rhombohedral NaIn(CO3)2 in R-3, No. 148
functional: DFT (r2SCAN)
η of the EFG at C: 0.00
zz component of the O electric-field-gradient tensor in its principal axis system: 12.6 ×10²¹ V/m²
η of the EFG at O: 0.91
magnitude of e²qQ/h at the O site: 7.82 MHz
highest-frequency O NQR line: 2.10 MHz